First-principles data

We ran DFT-PBEsol on an arsenic-on-phosphorus substitution (As<sub>P</sub>) in LaRhP (space group #194) (substituted fraction x = 1/8) and found that its average DOS within approximately ±0.4 eV of the Fermi level is 0.748 states/eV per atom. We ran r2SCAN+rVV10 on Rb<sub>2</sub>Te<sub>5</sub> (space group #12) (temp. 300 K) and found that its phonon thermal conductivity along the a axis is 0.83 W m⁻¹ K⁻¹, its lattice thermal conductivity along the b axis is 0.63 W m⁻¹ K⁻¹ and its lattice part of the thermal conductivity along c is 0.87 W m⁻¹ K⁻¹. When InAl<sub>3</sub>O<sub>6</sub> (space group #146) is calculated with DFT (r2SCAN), the bulk modulus K is 225 GPa. When Ba<sub>2</sub>CaMg<sub>16</sub> (space group #160) is calculated with DFT (r2SCAN) (remark: metallic, and in good metals electrons carry most of the heat), the Pugh's ductility index (B/G) is 1.58, the compressional wave velocity is 5.05 km s⁻¹, the transverse sound velocity is 2.96 km s⁻¹, the average sound velocity is 3.28 km s⁻¹, the Debye temperature (Θ<sub>D</sub>) is 323 K and the minimum lattice thermal conductivity is 0.67 W m⁻¹ K⁻¹.